## ordered Ga$_{0.5}$Al$_{0.5}$N (space group P3m1), C-on-N substitution, Wyck. 1b, frac. coords. 1/3 2/3 0.87
HSE06 results
transition level above valence band (+1/0): 0.54 eV
transition level below conduction band (+1/0): 3.67 eV
transition level above valence band (0/-1): 1.23 eV
transition level below conduction band (0/-1): 2.98 eV

## Ni$_3$Sn$_4$(100)/cubic ZnS(100) interface
r²SCAN+rVV10 results
shortest distance across: 2.15 Å

## RuAl$_2$ (space group I4/mmm), at T = 300 K
r2SCAN results
cubic forces at classical thermal displacements percent of harmonic: 11
four phonon percent of heat carrying phonons scattering: 4
tunnelling percent of conductivity: 0.00

## CsSc$_4$As$_2$Te$_3$ (space group P$\bar{6}$m2)
r²SCAN+rVV10 results
density: 5.30 g/cm³
energy above competing phases: 45 meV/atom
cohesive energy: 4.63 eV/atom
states at Fermi level: 0.33 per eV per atom

## CrPd12Sb3 (space group P4/mmm)
r2SCAN results
mean Bader charge (Cr): 0.95 e
mean Bader charge (Pd): -0.24 e
mean Bader charge (Sb): 0.66 e

## La$_4$CS$_3$ (space group P2/c)
r2SCAN results
remark: metallic, and in good metals electrons carry most of the heat
bulk over shear modulus: 1.79
longitudinal sound speed: 5.13 km/s
transverse sound speed: 2.90 km/s
mean sound speed: 3.23 km/s
Debye temperature: 330 K
minimum lattice thermal conductivity: 0.72 W/(m K)

## YNiSi$_3$ (space group Cmmm)
r2SCAN results
net magnetic moment: 0.0 μB/atom

## Y2Cu(SO4)2(TeO3)2 (space group P-1), at 300 K
r2SCAN results
lattice thermal conductivity (a): 2.8 W/(m K)
lattice thermal conductivity (b): 1.9 W/(m K)
lattice thermal conductivity (c): 2.1 W/(m K)